Computed values

Compound	Symmetry	Functional	Result
Ti7Pd	I4/mmm	r2SCAN meta-GGA	energy above hull 54 meV/atom; cohesive energy 4.73 eV/atom; states at Fermi level 0.73 per eV per atom; unenhanced Sommerfeld coefficient 13.68 mJ/(mol K²); density 5.44 g/cm³
In12RhLa4	Im-3m	r2SCAN meta-GGA	energy above hull 0.0 meV/atom; cohesive energy 3.57 eV/atom; states at Fermi level 0.33 per eV per atom; unenhanced Sommerfeld coefficient 13.4 mJ/(mol K²); density 7.71 g/cm³
ZnRhHfSc	P4mm	r2SCAN meta-GGA	energy above hull 33 meV/atom; cohesive energy 4.97 eV/atom; states at Fermi level 0.75 per eV per atom; unenhanced Sommerfeld coefficient 7.04 mJ/(mol K²); density 9.26 g/cm³; formation energy with spin-orbit coupling -0.645 eV/atom
Zn2Rh3Y	P6/mmm	r2SCAN meta-GGA	energy above hull 74 meV/atom; cohesive energy 4.43 eV/atom; states at Fermi level 0.57 per eV per atom; unenhanced Sommerfeld coefficient 8.10 mJ/(mol K²); density 8.83 g/cm³
Ni4Sb3Se5	R3	r2SCAN meta-GGA	energy above hull 42 meV/atom; cohesive energy 3.52 eV/atom; states at Fermi level 0.51 per eV per atom; unenhanced Sommerfeld coefficient 14.4 mJ/(mol K²); density 7.47 g/cm³; formation energy with spin-orbit coupling -0.278 eV/atom
PtPd2Sr8	C2/m	r2SCAN meta-GGA	energy above hull 25 meV/atom; cohesive energy 3.01 eV/atom; states at Fermi level 0.49 per eV per atom; unenhanced Sommerfeld coefficient 12.8 mJ/(mol K²); density 4.13 g/cm³; formation energy with spin-orbit coupling -0.427 eV/atom
Bi5Ca8P	I-4	r2SCAN+rVV10	energy above hull 35 meV/atom; cohesive energy 3.49 eV/atom; states at Fermi level 0.60 per eV per atom; unenhanced Sommerfeld coefficient 19.9 mJ/(mol K²); density 5.50 g/cm³; formation energy with spin-orbit coupling -1.071 eV/atom
La6Ni3Sn14	Pmm2	r2SCAN meta-GGA	energy above hull 6 meV/atom; cohesive energy 4.28 eV/atom; states at Fermi level 0.38 per eV per atom; unenhanced Sommerfeld coefficient 20.7 mJ/(mol K²); density 7.49 g/cm³; formation energy with spin-orbit coupling -0.660 eV/atom
AcCe2LaN4	P2/m	r2SCAN meta-GGA	energy above hull 18 meV/atom; cohesive energy 5.86 eV/atom; states at Fermi level 0.59 per eV per atom; unenhanced Sommerfeld coefficient 11.04 mJ/(mol K²); density 8.15 g/cm³; formation energy with spin-orbit coupling -1.543 eV/atom
CoScC	P4_2/mmc	r2SCAN meta-GGA	energy above hull 42 meV/atom; cohesive energy 5.84 eV/atom; states at Fermi level 0.39 per eV per atom; unenhanced Sommerfeld coefficient 2.73 mJ/(mol K²); density 4.93 g/cm³
InPd5Ba12	Immm	r2SCAN meta-GGA	energy above hull 44 meV/atom; cohesive energy 3.04 eV/atom; states at Fermi level 0.72 per eV per atom; unenhanced Sommerfeld coefficient 30.4 mJ/(mol K²); density 5.17 g/cm³
ordered V2In0.5Al0.5	P4/mmm	r2SCAN meta-GGA	energy above hull 86 meV/atom; cohesive energy 4.24 eV/atom; states at Fermi level 1.10 per eV per atom; unenhanced Sommerfeld coefficient 7.74 mJ/(mol K²); density 6.27 g/cm³
Zn8Pd3La3	Immm	r2SCAN meta-GGA	energy above hull 34 meV/atom; cohesive energy 3.09 eV/atom; states at Fermi level 0.56 per eV per atom; unenhanced Sommerfeld coefficient 18.6 mJ/(mol K²); density 7.82 g/cm³
Sr2NiSbO6	C2/m	r2SCAN+U	energy above hull 41 meV/atom; states at Fermi level 0.02 per eV per atom; unenhanced Sommerfeld coefficient 0.5 mJ/(mol K²); density 6.15 g/cm³; formation energy with spin-orbit coupling -2.198 eV/atom
SnZn5La12	Immm	r2SCAN meta-GGA	energy above hull 52 meV/atom; cohesive energy 3.48 eV/atom; states at Fermi level 1.01 per eV per atom; unenhanced Sommerfeld coefficient 42.8 mJ/(mol K²); density 6.25 g/cm³; formation energy with spin-orbit coupling -0.273 eV/atom
In2Ag2MgLa	P-3m1	r2SCAN meta-GGA	energy above hull 50 meV/atom; cohesive energy 3.07 eV/atom; states at Fermi level 0.59 per eV per atom; unenhanced Sommerfeld coefficient 8.40 mJ/(mol K²); density 7.06 g/cm³